{"formula": "rhombohedral Ta₃Ni₈Al", "sg": "R3m, No. 160", "xc": "PET-OMat-S (machine-learned potential)", "unit-cell volume (hexagonal axes) [Å³]": 454.6, "number of formula units Z": 3}
{"formula": "trigonal Hf₄CN₃", "sg": "P-3m1, No. 164", "xc": "DFT (PBEsol)", "unit-cell volume (8 atoms) [Å³]": 93.16}